{"formula": "LaAl2 (lanthanum dialuminide)", "sg": "No. 141", "xc": "DFT-PBE", "unit cell volume [Å³]": 270.1, "number of atoms in the cell": 12, "volume per atom [Å³]": 22.51}
{"formula": "Sr2CdH6", "sg": "No. 164", "xc": "SevenNet-0 (machine-learned potential)", "unit cell volume (9 atoms) [Å³]": 113.4}
{"formula": "ScHfNi4Al2", "sg": "No. 187", "xc": "HSEsol", "cell volume V (Z = 1) [Å³]": 111.6, "volume per atom [Å³]": 13.95}
{"formula": "Li2GaAlO4", "sg": "No. 74", "xc": "DFT-r2SCAN", "unit-cell volume [Å³]": 267.2, "number of formula units Z": 4}
{"formula": "SrO2 (strontium peroxide)", "sg": "No. 141", "xc": "revPBE", "unit cell volume [Å³]": 243.9, "number of formula units Z": 4}
{"formula": "Ge4SiC3", "sg": "No. 25", "xc": "DFT-PBE", "unit cell volume [Å³]": 118.4, "number of atoms in the cell": 8}
{"formula": "Ti2TaBi", "sg": "No. 123", "xc": "DFT-PBEsol", "unit cell volume (Z = 1) [Å³]": 73.42}
{"formula": "TaSiP", "sg": "P4/nmm", "xc": "rev-vdW-DF2", "unit cell volume (6 atoms) [Å³]": 91.35}